Computed values

[DFT (PBEsol)] PdCs2F4 (I4/mmm, #139): cell volume (Z = 2) = 277.4 Å³
[DFT (PBEsol)] RuNbSi (Pnma, #62): cell volume (Z = 4) = 174.4 Å³, volume per atom = 14.53 Å³
[HSE06 hybrid DFT] ordered Ge0.125Si0.875O2 (Cmmm, #65): cell volume (48 atoms) = 381.1 Å³
[DFT (PBEsol)] Na4KCs3Se2Te2 (I4mm, #107): cell volume = 834.2 Å³, number of formula units Z = 2